Calculated properties

r2SCAN meta-GGA gives Ag1 Al2 Ba1 (R-3m) a field gradient Vzz (Ba) of -6.16 ×10²¹ V/m², a field gradient's asymmetry (Ba) of 0.00, a quadrupole coupling size (Ba) of 35.1 MHz, a highest NQR line (Ba) of 17.6 MHz, a field gradient Vzz (Ag) of 7.49 ×10²¹ V/m² and a field gradient's asymmetry (Ag) of 0.00.
r2SCAN meta-GGA gives Ba6MgGa2 (Immm) a mean Bader basin volume (Ba) of 43.1 Å³, a mean Bader basin volume (Mg) of 67.3 Å³ and a mean Bader basin volume (Ga) of 45.9 Å³.
r²SCAN with HSE06 band edges predicts that Al on Zn's site in ZnGeAsP (Cc) (in the growth that favours it most) has a formation energy with Fermi level at valence band top (charge +1) of -0.22 eV and a formation energy with Fermi level at valence band top (charge 0) of 1.37 eV.
DFT (PBEsol) gives Cu3 K1 O2 (P2) (remark: without LO-TO splitting) a highest zone-center phonon frequency of 684 cm⁻¹.
r2SCAN meta-GGA predicts that Ba1 Cu2 Se4 Si1 (P3221) has a shear modulus of 28.8 GPa, a Young's modulus of 73.2 GPa, a Poisson ratio of 0.27, a density of 5.21 g/cm³, a hydrostatic bulk modulus of 53.5 GPa and a universal anisotropy index of 0.00. In experiments on Ba1 Cu2 Se4 Si1 (trigonal), the density is 5.281 g/cm³ (single crystal, calculated from X-ray cell).
r²SCAN+SOC gives Ca1 K4 O12 U3 (Im-3m) a undoped Seebeck coefficient (900 K) of 990 μV/K.
PET-OMat-S (machine-learned potential) gives Al3 Co1 Cu2 Hf1 Li1 Sc1 (Pm) a formation energy of -0.35 eV per atom.
r²SCAN+SOC predicts that Al3 As2 Cu1 Se2 (P-4m2) (remark: The undoped crystal's own electrons and holes change the coefficient by 10 μV/K or more up to 10¹⁸ per cm³ at 900 K, and the second set's often at heavier doping and lower temperature too. Those values hang on the gap, and on giving electrons and holes the same relaxation time. r2SCAN usually makes a gap too narrow. HSE06 gives these bands a gap of 1.97 eV) has a undoped Seebeck coefficient with scattering by density of states (900 K) of -744 μV/K.